First-principles data

formula & space group & functional & remark & result \\
\hline
Ni2S3 & No. 148 & MACE-MPA-0 (machine-learned potential) & - & cell volume (hexagonal axes) 468.4 Å³; number of formula units Z 6 \\
LuYB2O6 & No. 12 & r2SCAN0 & - & cell volume (60 atoms) 632.4 Å³; volume per atom 10.54 Å³ \\
larsenite (PbZnSiO4) & - & r²SCAN & - & cell volume (56 atoms) 791.8 Å³; volume per atom 14.14 Å³ \\
Li2MnOsO6 & No. 146 & r²SCAN & - & cell volume (hexagonal axes, Z = 3) 277.5 Å³; volume per atom 9.250 Å³ \\
MnPt4 & No. 87 & GGA-PBEsol & - & cell volume (Z = 2) 147.0 Å³ \\
AuGaAl & No. 129 & r²SCAN & - & cell volume (6 atoms) 110.3 Å³ \\
TaW3Mo2N6 & No. 156 & r²SCAN & - & cell volume 123.8 Å³; number of atoms in the cell 12; volume per atom 10.32 Å³ \\
PbBi2O4 & Cmc21 & r2SCAN+rVV10 & - & cell volume 495.0 Å³; number of formula units Z 4; volume per atom 17.68 Å³ \\
MoO2 & No. 12 & GGA-PBEsol & - & cell volume 216.0 Å³; number of atoms in the cell 18 \\
Ba3Ta4O12 & P4/mmm & r²SCAN & - & cell volume 264.7 Å³; number of formula units Z 1 \\
Ce2O2Cl5 & No. 65 & PBEsol+D3(BJ)-ATM & - & cell volume (Z = 2) 457.0 Å³; volume per atom 25.39 Å³ \\
MgFeCu2N & P4/mmm & GGA-PBEsol & - & cell volume (5 atoms) 58.27 Å³; volume per atom 11.65 Å³ \\
Cd2SeTe & No. 160 & bond-order (force field) & - & cell volume (hexagonal axes) 367.9 Å³; number of formula units Z 3 \\
Ni2Au & P-3m1 & r2SCAN-L & - & cell volume (Z = 1) 40.56 Å³; volume per atom 13.52 Å³ \\
ZrIrSn & P-62c & HSE & - & cell volume (Z = 6) 341.8 Å³ \\
Ag3Bi2AsSe6 & No. 164 & PET-MAD-S 1.6 (machine-learned potential) & - & cell volume 284.7 Å³; number of formula units Z 1 \\
Mg2MnO4 & No. 55 & PBE+U & - & cell volume (14 atoms) 136.6 Å³ \\
Ba3InSb3 & C2/m & BEEF-vdW & - & cell volume 1177 Å³; number of formula units Z 4 \\
Ba3Ni2O5 & No. 5 & r2SCAN+U & - & cell volume (20 atoms) 334.2 Å³; volume per atom 16.71 Å³ \\
AgZnInTe2Se & No. 1 & HISS & - & cell volume 358.4 Å³; number of formula units Z 2; volume per atom 29.87 Å³ \\
CaFe2As2 & No. 139 & r²SCAN & - & cell volume (10 atoms) 185.8 Å³ \\
tetragonal Bi4Ti3O12 & - & MACE-MPA-0+D3(BJ) (machine-learned potential) & - & cell volume 478.4 Å³; number of atoms in the cell 38 \\
YInH6 & No. 166 & PET-MAD-S 1.6 (machine-learned potential) & - & cell volume (hexagonal axes, 24 atoms) 227.7 Å³ \\
RhSiTe & No. 14 & HSEsol & - & cell volume 221.2 Å³; number of formula units Z 4 \\
AuInSe2 & R-3m & GGA-PBEsol & - & cell volume (hexagonal axes) 258.8 Å³; number of formula units Z 3; volume per atom 21.56 Å³ \\
Ta3MnO8 & Cm & r²SCAN & not the ground state & cell volume 324.7 Å³; number of formula units Z 2 \\
MoGa2SbO8 & No. 65 & GGA-PBEsol & not the ground state & cell volume (24 atoms) 257.8 Å³ \\
FeBe2 & Fd-3m & r²SCAN & - & cell volume 207.6 Å³; number of atoms in the cell 24 \\
CaMgC3 & No. 31 & r²SCAN & - & cell volume (Z = 2) 145.9 Å³ \\
TiCu & P-6m2 & EAM (force field) & doubtful: it relaxed to a cell whose proportions differ from the given one's by over 8% & cell volume (2 atoms) 30.13 Å³ \\
LuRhF6 & No. 148 & r²SCAN & - & cell volume (hexagonal axes) 342.2 Å³; number of formula units Z 3; volume per atom 14.26 Å³ \\
GdNi3 & No. 166 & r²SCAN & - & cell volume (hexagonal axes) 513.4 Å³; number of atoms in the cell 36 \\